crystal & space group & theory & result \\
\hline
Mo$_{3}$Co & Immm & r2SCAN+rVV10 & conventional cell volume 116.6 Å³; number of formula units Z 2 \\
SbNS$_{2}$Cl$_{6}$ & Immm & rev-vdW-DF2 & unit cell volume 512.6 Å³; number of atoms in the cell 20 \\
ScZr2Au3Al3 & Amm2 & DFT-PBEsol & conventional cell volume 327.0 Å³; number of atoms in the cell 18; volume per atom 18.17 Å³ \\
iron arsenide & P6$_{3}$/mmc & DFT-PBEsol & cell volume V 53.96 Å³; number of formula units Z 2; volume per atom 13.49 Å³ \\
TiTlCsF$_{6}$ & P3m1 & PET-MAD-S 1.6 (machine-learned potential) & cell volume V 154.7 Å³; number of atoms in the cell 9 \\
SnSiO$_{7}$Se & P1 & r2SCANh & conventional cell volume (Z = 1) 129.4 Å³ \\
magnesium silver antimonide & F$\bar{4}$3m & DFT-PBEsol & unit cell volume 271.0 Å³; number of atoms in the cell 12 \\
NbZrCN & P4/mmm & PET-MAD-S 1.6 (machine-learned potential) & conventional cell volume 47.28 Å³; number of formula units Z 1 \\
Th$_{4}$Si$_{2}$AsSe & I4/mmm & r2SCAN+rVV10 & conventional cell volume 432.0 Å³; number of formula units Z 2 \\
RhMnLaO$_{4}$ & P3 & r2SCAN+U & cell volume V (63 atoms) 767.3 Å³ \\
Rh$_{2}$Sc$_{3}$Mg$_{3}$ & P$\bar{6}$2m & optB88-vdW & unit cell volume 157.8 Å³; number of atoms in the cell 8; volume per atom 19.73 Å³ \\
Ba$_{3}$Ge$_{4}$Ta$_{6}$O$_{26}$ & P$\bar{6}$2m & DFT-r2SCAN & unit-cell volume 566.7 Å³; number of formula units Z 1 \\
Ga8Pb & I4/mmm & DFT-r2SCAN & unit cell volume (18 atoms) 356.4 Å³; volume per atom 19.80 Å³ \\
Ga$_{4}$NiGdGe$_{2}$ & R$\bar{3}$m & DFT-PBEsol & conventional cell volume (hexagonal axes) 439.6 Å³; number of formula units Z 3; volume per atom 18.32 Å³ \\
FeMgLa$_{2}$C & P4/mmm & DFT-r2SCAN & volume of the conventional unit cell (Z = 1) 113.7 Å³ \\
Fe(OH)$_{3}$·H$_{2}$O & Pc & r2SCAN+U+rVV10 & unit cell volume (Z = 2) 139.0 Å³; volume per atom 6.950 Å³ \\
vanadium(II) phosphate & Cmc2$_{1}$ & r2SCAN+U & cell volume V 1212 Å³; number of formula units Z 8 \\
MnCdMg$_{14}$O$_{16}$ & P4/mmm & r2SCAN+U & unit cell volume (Z = 1) 311.0 Å³ \\
stannite-type copper cadmium tin selenide & - & MACE-MPA-0 (machine-learned potential) & cell volume (16 atoms) 406.0 Å³ \\
MoSrN$_{2}$ & P6$_{3}$/mmc & DFT-r2SCAN & unit cell volume (Z = 2) 98.64 Å³ \\
IrBa$_{2}$O$_{6}$ & Fm$\bar{3}$m & DFT-r2SCAN & conventional cell volume 545.5 Å³; number of formula units Z 4 \\
Cu$_{2}$YTe$_{3}$ & C2/m & DFT-r2SCAN & volume of the unit cell (24 atoms) 661.7 Å³ \\
Ni$_{3}$VSi$_{2}$ & P$\bar{6}$m2 & DFT-PBEsol & unit-cell volume (6 atoms) 68.34 Å³ \\
GaAgMgCaSe$_{4}$ & I$\bar{4}$ & DFT-HSE06 & unit cell volume 446.1 Å³; number of atoms in the cell 16 \\
ordered SiSe$_{0.75}$S$_{0.25}$ & C2 & vdW-DF2 & volume of the unit cell 444.5 Å³; number of atoms in the cell 16 \\
calcium chromate & I4$_{1}$/amd & PET-OMAD-S (machine-learned potential) & unit-cell volume (Z = 4) 323.4 Å³ \\
Ge$_{3}$Si$_{6}$C & Cm & GFN1-xTB (tight binding) & unit cell volume (Z = 2) 409.4 Å³ \\
Hf2GeC & P63/mmc & DFT-r2SCAN & unit cell volume 126.6 Å³; number of atoms in the cell 8 \\
Mg2Pd3Si & R-3m & BEEF-vdW & unit cell volume (hexagonal axes, Z = 3) 299.0 Å³; volume per atom 16.61 Å³ \\
lead zirconate & Amm2 & MACE-MPA-0 (machine-learned potential) & conventional cell volume 152.6 Å³; number of formula units Z 2 \\
Ru$_{3}$Ba$_{2}$O$_{10}$ & C2/m & DFT-r2SCAN & unit cell volume (Z = 2) 426.9 Å³; volume per atom 14.23 Å³ \\
YK$_{2}$SbSe$_{4}$ & P2/m & r2SCAN+rVV10 & conventional cell volume (Z = 1) 229.7 Å³; volume per atom 28.71 Å³ \\